DFT results

1. Zr<sub>2</sub>Ti<sub>2</sub>O in P4/mmm, (110) biaxial strain, ε = +1.6%: LAK mean atomic volume 17.8 Å^3/atom